- AgCu (R-3m): SCAN+rVV10 conventional cell volume (hexagonal axes) 85.51 Å³, number of formula units Z 3
- C<sub>5</sub>H<sub>7</sub>FO<sub>4</sub> (P2<sub>1</sub>/c): r2SCAN+rVV10 unit cell volume (68 atoms) 576.6 Å³
- ordered ScGa<sub>1.5</sub>Al<sub>1.5</sub> (Pmmm): DFT (r2SCAN) unit cell volume (8 atoms) 134.4 Å³
- intermetallic AgAl<sub>7</sub> (P-1): EAM (force field) unit-cell volume (Z = 1) 133.2 Å³